Formula, Space group, Theory, Result
monoclinic iron(II) oxide, "C2/c, #15", hybrid DFT (HSE06), volume of the unit cell 82.00 Å³; number of atoms in the cell 8
orthorhombic Zn3HgS2Se2, "Amm2, #38", PET-OMAD-S (machine-learned potential), conventional cell volume 355.1 Å³; number of formula units Z 2